First-principles data

| compound | space group | functional | shear modulus G [GPa] | Young's modulus [GPa] |
|---|---|---|---|---|
| Zr<sub>2</sub>HfN<sub>3</sub> | #164 | PBEsol | 164 | 409 |